Calculated properties

Compound & Symmetry & Functional & Remark & Electron effective mass m* [m_e] \\
\hline
Li2AgVS4 & P-42m, #111 & r2SCAN+rVV10 & - & 3.50 \\
Cr(NH3)4(OH)Cl2·2H2O & P-1 & r2SCAN+U+rVV10 & - & 8.60 \\
ZnCdSe4 & P2_1/c, #14 & SCAN+rVV10 & - & 0.34 \\
KFeF6 & R-3 & PBEsol & doubtful & 5.51 \\
Na4CdSi2Se6 & C2 & r2SCAN & - & 0.88 \\
CsNpOsO6 & Imma, #74 & r2SCAN & - & 2.50 \\
Pb3(SeO3)2I2 & C2/c, #15 & r2SCAN & - & 0.54 \\
RbPuSbO6 & Imma, #74 & r2SCAN & - & 1.90 \\
Ti2SiGeO8 & I-4m2, #119 & EV93 & - & 3.98 \\
SrPb5Te6 & C2/m, #12 & r2SCAN & - & 0.18 \\
LiHg2InS4 & I-4, #82 & rSCAN & - & 0.17 \\
K6Cd2O5 & Cm & r2SCAN & - & 0.52 \\
In2SeCl4 & I4/mmm, #139 & PBEsol & - & 0.83 \\
Li2ZnSnS3Se & P1 & HSEsol & - & 0.33 \\
Na2Tl3PuO6 & C2/m & r2SCAN & - & 3.10 \\
AgUCl6 & C2/m & r2SCAN+rVV10 & - & 42.00 \\
BaAg2HfSe4 & I222 & r2SCAN+rVV10 & - & 0.69 \\
Sr3PtO4 & I4/mmm & HSE06 & - & 0.72 \\
Al2SeSCl2 & Pm, #6 & TASK & doubtful & 0.48 \\
YAuSnTe3 & P21/m & r2SCAN+rVV10 & - & 0.49 \\
Sn2InSbTe5 & P2_1, #4 & r2SCAN+rVV10 & - & 0.35 \\
Na2BaH4 & Cmcm & r2SCAN+rVV10 & - & 0.81 \\
Sr2La6Cu3TiO16 & Cmmm, #65 & r2SCAN & - & 2.10 \\
C34H42Si4 & P-1, #2 & r2SCAN+rVV10 & - & 2.30 \\